compound & symmetry & functional & unit cell volume (4 atoms) [Å³] \\
\hline
Ca$_{2}$PoTe & P4/mmm & revTPSS & 134.4 \\